## trigonal Sc3NiPd2 in P-3m1, No. 164
DFT (r2SCAN) results
unscreened Drude plasma energy: 6.36 eV
lowest unscreened intraband plasma energy over electric-field directions: 6.28 eV
lowest plasmon frequency: 11.29 eV
plasmonic figure of merit −ε′/ε″ at 633 nm: 0.49
solar absorptivity of the opaque material: 39 %
luminous transmittance of a 10 nm thick film: 52 %

## cubic LaCu4Ag in F-43m, No. 216
DFT (r2SCAN) results
λ_dip (reflectance): 460 nm
dip reflectance: 47 %

## orthorhombic ScSbSe2 in Pnma, No. 62, treated as non-magnetic
r2SCAN+rVV10 results
E_f: -1.23 eV atom⁻¹

## orthorhombic SrLaScO4 in Cmc2_1, No. 36, electrons as charge carriers
r2SCAN+SOC results
maximum power factor divided by relaxation time at 300 K: 7.3 ×10¹⁰ W/(m K² s)
maximum power factor divided by relaxation time at 600 K: 16 ×10¹⁰ W/(m K² s)
maximum power factor divided by relaxation time at 900 K: 24 ×10¹⁰ W/(m K² s)

## monoclinic Ti5In2 in C2/m, No. 12
DFT (r2SCAN) results
elastic shear modulus: 46 GPa
modulus of elasticity: 120 GPa

## monoclinic SrAl2TeO6 in C2/c, No. 15
DFT (r2SCAN) results
density of states effective mass for electrons: 3.8 m_0
300 K effective density of conduction-band states N_C: 1.8e+20 cm^-3
CB1–CB2 separation: 0.12 eV
hole mass: 5.7 m_0
hole DOS mass m_dh: 12 m_0
effective DOS N_v (T = 300 K): 1.1e+21 cm^-3

## orthorhombic Mg8In3Ga2 in Cmmm, No. 65
DFT (r2SCAN) results
ε″ (interband, 3 eV): 14
ε″ (interband, 5 eV): 2.1

## orthorhombic Ni6GeSb in Pmm2, No. 25
DFT (r2SCAN) results
DOS at the Fermi level: 0.63 per eV per atom

## triclinic CH5N5O6PbS in P-1, No. 2
r2SCAN+rVV10 results
conduction-band effective mass at 18° from [110]: 5.7 m_0
conduction-band effective mass at 2° from [1−10]: 8.9 m_0
electron effective mass at 3° from the normal to the ab plane: 14 m_0

## rhombohedral CsPrS2 in R-3m, No. 166, valence-band holes
hybrid DFT (HSE06) results
Seebeck coefficient at 300 K and a carrier concentration of 1e+18 cm⁻³: 584 μV/K
Seebeck coefficient at 300 K and a carrier concentration of 1e+19 cm⁻³: 388 μV/K
Seebeck coefficient at 300 K and a carrier concentration of 1e+20 cm⁻³: 204 μV/K
Seebeck coefficient at 300 K and a carrier concentration of 1e+21 cm⁻³: 97 μV/K

## hexagonal CuAuAl2O4 in P-6m2, No. 187
hybrid DFT (HSE06) results
calculated minimum direct energy gap: 2.83 eV
calculated SOC-corrected band gap: 2.12 eV
calculated SOC-corrected minimum direct gap: 2.50 eV

## TlAg2ReBr8 in P2/m
hybrid DFT (HSE06) results
calculated minimum direct energy gap: 0.60 eV

## orthorhombic W2MoSi6 in C222, No. 21
SCAN results
remark: doubtful: the gap is so narrow that the bands may be crossed or inverted
calculated lowest direct band-gap energy E_dir: 0.726 eV

## monoclinic InAl31Sb16P16 in C2, No. 5, (30-1) surface
DFT (r2SCAN) results
surface energy: 0.79 J/m²

## perovskite SrIrO3 in Pnma
DFT (r2SCAN) results
magnetic moment on the iridium atom: 0.46 Bohr magnetons

## triclinic C18H18CuN8O16 in P-1, No. 2
r2SCAN+rVV10 results
average volume of copper atoms by Bader partitioning: 10.2 Å3
average volume of carbon atoms by Bader partitioning: 8.7 Å3
average volume of oxygen atoms by Bader partitioning: 15.1 Å3
average volume of nitrogen atoms by Bader partitioning: 7.7 Å3
average volume of hydrogen atoms by Bader partitioning: 5.8 Å3